Y2Pd3Al9 (C2/c, monoclinic)
functional: r2SCAN
field gradient Vzz (Y): -0.96 ×10²¹ V/m²
field gradient's asymmetry (Y): 0.49

CsK3Mg2Sn2 (Pm, monoclinic)
functional: r2SCAN
field gradient Vzz (Cs): -5.06 ×10²¹ V/m²
field gradient's asymmetry (Cs): 0.20
quadrupole coupling size (Cs): 0.420 MHz
highest NQR line (Cs): 0.090 MHz
field gradient Vzz (Mg): -4.03 ×10²¹ V/m²
field gradient's asymmetry (Mg): 0.07

Na2FeInO4 (P2/m, monoclinic)
functional: r2SCAN+U
field gradient Vzz (Fe): 2.30 ×10²¹ V/m²
field gradient's asymmetry (Fe): 0.14
field gradient Vzz (In): 5.31 ×10²¹ V/m²
field gradient's asymmetry (In): 0.31
quadrupole coupling size (In): 99.2 MHz
highest NQR line (In): 16.4 MHz

CaAl2GeO6 (R-3)
functional: r2SCAN
field gradient Vzz (O): 4.83 ×10²¹ V/m²
field gradient's asymmetry (O): 0.57
quadrupole coupling size (O): 2.99 MHz
highest NQR line (O): 0.849 MHz

MoSiP3O11 (R-3c, rhombohedral)
functional: r2SCAN+U
field gradient Vzz (Mo): -1.41 ×10²¹ V/m²
field gradient's asymmetry (Mo): 0.00
quadrupole coupling size (Mo): 0.751 MHz
highest NQR line (Mo): 0.225 MHz
field gradient Vzz (Si): -0.073 ×10²¹ V/m²
field gradient's asymmetry (Si): 0.00

C10H14N3O8P (P-1, triclinic)
functional: r2SCAN+rVV10
field gradient Vzz (P): 0.30 ×10²¹ V/m²
field gradient's asymmetry (P): 0.64

LaRhCuSn2 (P4/nmm, tetragonal)
functional: r2SCAN
field gradient Vzz (Cu): -1.03 ×10²¹ V/m²
field gradient's asymmetry (Cu): 0.00
quadrupole coupling size (Cu): 5.48 MHz
highest NQR line (Cu): 2.74 MHz

BaDyIO6 (P312, trigonal)
functional: r2SCAN
field gradient Vzz (O): 14.1 ×10²¹ V/m²
field gradient's asymmetry (O): 0.12
quadrupole coupling size (O): 8.73 MHz
highest NQR line (O): 2.61 MHz

La2FeGa6 (Fm-3m)
functional: r2SCAN
field gradient Vzz (La): 0.00 ×10²¹ V/m²
field gradient Vzz (Fe): 0.00 ×10²¹ V/m²
field gradient Vzz (Ga): -0.12 ×10²¹ V/m²
field gradient's asymmetry (Ga): 0.00
quadrupole coupling size (Ga): 0.493 MHz
highest NQR line (Ga): 0.246 MHz

Ba4As2IBr (P2/m, monoclinic)
functional: r2SCAN+rVV10
field gradient Vzz (I): -2.75 ×10²¹ V/m²
field gradient's asymmetry (I): 0.31
quadrupole coupling size (I): 45.8 MHz
highest NQR line (I): 13.5 MHz
field gradient Vzz (Br): -0.85 ×10²¹ V/m²
field gradient's asymmetry (Br): 0.58

FePtSbO6 (P-31c, trigonal)
functional: r2SCAN+U
field gradient Vzz (O): -13.9 ×10²¹ V/m²
field gradient's asymmetry (O): 0.31
quadrupole coupling size (O): 8.61 MHz
highest NQR line (O): 2.53 MHz

MgCo4In (F-43m, cubic)
functional: r2SCAN
field gradient Vzz (Mg): 0.00 ×10²¹ V/m²
field gradient Vzz (Co): -3.03 ×10²¹ V/m²
field gradient's asymmetry (Co): 0.00
quadrupole coupling size (Co): 30.8 MHz
highest NQR line (Co): 6.60 MHz
field gradient Vzz (In): 0.00 ×10²¹ V/m²

Fr2ZnPb (Cmcm)
functional: r2SCAN
field gradient Vzz (Pb): 6.65 ×10²¹ V/m²
field gradient's asymmetry (Pb): 0.42

Rb2La2US6 (C2/m)
functional: r2SCAN+rVV10
field gradient Vzz (Rb): -4.28 ×10²¹ V/m²
field gradient's asymmetry (Rb): 0.12
quadrupole coupling size (Rb): 13.8 MHz
highest NQR line (Rb): 6.92 MHz
field gradient Vzz (La): 8.34 ×10²¹ V/m²
field gradient's asymmetry (La): 0.02

ThNF (R-3m)
functional: r2SCAN
field gradient Vzz (Th): 8.18 ×10²¹ V/m²
field gradient's asymmetry (Th): 0.00
quadrupole coupling size (Th): 615 MHz
highest NQR line (Th): 185 MHz
field gradient Vzz (N): -0.185 ×10²¹ V/m²
field gradient's asymmetry (N): 0.00

BaPd2Al (R-3m)
functional: r2SCAN
field gradient Vzz (Ba): -17.0 ×10²¹ V/m²
field gradient's asymmetry (Ba): 0.00
quadrupole coupling size (Ba): 96.8 MHz
highest NQR line (Ba): 48.4 MHz
field gradient Vzz (Pd): 7.13 ×10²¹ V/m²
field gradient's asymmetry (Pd): 0.00

Ti2CoGa2 (I41/amd)
functional: r2SCAN
field gradient Vzz (Ti): 4.87 ×10²¹ V/m²
field gradient's asymmetry (Ti): 0.52
quadrupole coupling size (Ti): 29.1 MHz
highest NQR line (Ti): 6.05 MHz
field gradient Vzz (Co): 2.48 ×10²¹ V/m²
field gradient's asymmetry (Co): 0.00

SrGa (Cmcm, orthorhombic)
functional: r2SCAN
field gradient Vzz (Sr): 0.28 ×10²¹ V/m²
field gradient's asymmetry (Sr): 0.99
quadrupole coupling size (Sr): 2.05 MHz
highest NQR line (Sr): 0.313 MHz
field gradient Vzz (Ga): -3.36 ×10²¹ V/m²
field gradient's asymmetry (Ga): 0.05

Ag6TeF12 (R-3, rhombohedral)
functional: r2SCAN
field gradient Vzz (Ag): 2.14 ×10²¹ V/m²
field gradient's asymmetry (Ag): 0.87
field gradient Vzz (Te): 1.17 ×10²¹ V/m²
field gradient's asymmetry (Te): 0.00

LaCu2SiP (I4mm, tetragonal)
functional: r2SCAN
field gradient Vzz (La): 1.54 ×10²¹ V/m²
field gradient's asymmetry (La): 0.00
quadrupole coupling size (La): 7.67 MHz
highest NQR line (La): 1.64 MHz
field gradient Vzz (Cu): 1.34 ×10²¹ V/m²
field gradient's asymmetry (Cu): 0.45

MgScInSe3 (Cmcm)
functional: r2SCAN+rVV10
field gradient Vzz (Mg): -2.00 ×10²¹ V/m²
field gradient's asymmetry (Mg): 0.05
quadrupole coupling size (Mg): 9.63 MHz
highest NQR line (Mg): 2.89 MHz
field gradient Vzz (Sc): 2.90 ×10²¹ V/m²
field gradient's asymmetry (Sc): 0.09

SrPtNpO6 (P-31c, trigonal)
functional: r2SCAN
field gradient Vzz (Sr): -6.55 ×10²¹ V/m²
field gradient's asymmetry (Sr): 0.00
quadrupole coupling size (Sr): 48.3 MHz
highest NQR line (Sr): 8.05 MHz
field gradient Vzz (O): 10.8 ×10²¹ V/m²
field gradient's asymmetry (O): 0.42

LaPdSb (P63/mmc, hexagonal)
functional: r2SCAN+rVV10
field gradient Vzz (La): -0.38 ×10²¹ V/m²
field gradient's asymmetry (La): 0.00
quadrupole coupling size (La): 1.91 MHz
highest NQR line (La): 0.409 MHz
field gradient Vzz (Sb): -9.43 ×10²¹ V/m²
field gradient's asymmetry (Sb): 0.00

CaNiRu (Imma, orthorhombic)
functional: r2SCAN
field gradient Vzz (Ca): -1.34 ×10²¹ V/m²
field gradient's asymmetry (Ca): 0.30
quadrupole coupling size (Ca): 1.33 MHz
highest NQR line (Ca): 0.282 MHz
field gradient Vzz (Ni): -4.23 ×10²¹ V/m²
field gradient's asymmetry (Ni): 0.70

NaFe(SO4)F·2H2O (P21/m)
functional: r2SCAN+U
field gradient Vzz (Na): -0.92 ×10²¹ V/m²
field gradient's asymmetry (Na): 0.33
quadrupole coupling size (Na): 2.31 MHz
highest NQR line (Na): 1.18 MHz
field gradient Vzz (Fe): 19.2 ×10²¹ V/m²
field gradient's asymmetry (Fe): 0.12

Na2In2ZrS6 (C2/m)
functional: r2SCAN
field gradient Vzz (Na): -0.26 ×10²¹ V/m²
field gradient's asymmetry (Na): 0.06
quadrupole coupling size (Na): 0.661 MHz
highest NQR line (Na): 0.331 MHz
field gradient Vzz (In): 3.53 ×10²¹ V/m²
field gradient's asymmetry (In): 0.20

TlLa2IO8 (C2/m, monoclinic)
functional: r2SCAN
field gradient Vzz (I): 2.20 ×10²¹ V/m²
field gradient's asymmetry (I): 0.10
quadrupole coupling size (I): 36.6 MHz
highest NQR line (I): 11.0 MHz

LaMnFeP2 (I-4m2, tetragonal)
functional: r2SCAN
field gradient Vzz (La): 2.42 ×10²¹ V/m²
field gradient's asymmetry (La): 0.73
quadrupole coupling size (La): 12.0 MHz
highest NQR line (La): 2.43 MHz
field gradient Vzz (Mn): 2.72 ×10²¹ V/m²
field gradient's asymmetry (Mn): 0.98

Ag3TaBr2Cl6 (C2/m, monoclinic)
functional: r2SCAN+rVV10
field gradient Vzz (Ta): -5.09 ×10²¹ V/m²
field gradient's asymmetry (Ta): 0.51
quadrupole coupling size (Ta): 390 MHz
highest NQR line (Ta): 81.4 MHz
field gradient Vzz (Br): -19.8 ×10²¹ V/m²
field gradient's asymmetry (Br): 0.83

Sr2Pd4Sn3Bi (P-4m2, tetragonal)
functional: r2SCAN
field gradient Vzz (Sr): -0.91 ×10²¹ V/m²
field gradient's asymmetry (Sr): 0.56
quadrupole coupling size (Sr): 6.70 MHz
highest NQR line (Sr): 1.09 MHz
field gradient Vzz (Bi): -44.0 ×10²¹ V/m²
field gradient's asymmetry (Bi): 0.00

KTlAl2Br8 (R-3, rhombohedral)
functional: r2SCAN+rVV10
field gradient Vzz (K): 0.016 ×10²¹ V/m²
field gradient's asymmetry (K): 0.00
quadrupole coupling size (K): 0.024 MHz
highest NQR line (K): 0.012 MHz
field gradient Vzz (Tl): -6.11 ×10²¹ V/m²
field gradient's asymmetry (Tl): 0.00

Ba2YMoO6 (C2/m, monoclinic)
functional: r2SCAN+U
field gradient Vzz (Mo): 6.83 ×10²¹ V/m²
field gradient's asymmetry (Mo): 0.08
quadrupole coupling size (Mo): 3.63 MHz
highest NQR line (Mo): 1.09 MHz